Calculated properties

With PBEsol+DMFT, we obtain for FeIr3 (P4/mmm) (biaxially strained by +2.25% in the (001) plane, cell otherwise fixed) a Sommerfeld parameter γ of 18.080 mJ/(mol K²).